At the r²SCAN+rVV10 level, SnZnRh2Mg4 [#123] shows an average volume per atom of 16.6 Å³/atom.
According to DFT (r2SCAN), GaPd4NiAs [#123] has an average volume per atom of 14.8 Å³/atom.
At the PET-OMat-S (machine-learned potential) level, B3P2Sb [#119] shows an average volume per atom of 13.8 Å³/atom.
According to DFT (r2SCAN), Mg2AgAu [Fm-3m] has an average volume per atom of 17.6 Å³/atom.
According to DFT (PBEsol), Pt4YGe12 [#204] has an average volume per atom of 18.7 Å³/atom.
At the DFT (r2SCAN) level, Hf2IrB2 [P4/mbm] shows an average volume per atom of 12.8 Å³/atom.
According to DFT-LDA, ordered Sc0.5Al0.5N [#156] ((0001) plane strained biaxially by +1.2%) has an average volume per atom of 11.9 Å³/atom.
According to r²SCAN+D4, TiGe2TeF6 [#38] (spin-paired calculation) has an average volume per atom of 17.9 Å³/atom.
According to SevenNet-l3i5 (machine-learned potential), sodium indate [#166] ((0001) plane strained biaxially by +2.4%) has an average volume per atom of 13.4 Å³/atom.
According to DFT (r2SCAN), TiVO5P [#15] has an average volume per atom of 11.4 Å³/atom.
According to PET-OMAD-S (machine-learned potential), CdHgSeTe [P3m1] has an average volume per atom of 31.5 Å³/atom.
According to r²SCAN+rVV10, Li2SbAsTe4 [#8] has an average volume per atom of 26.9 Å³/atom.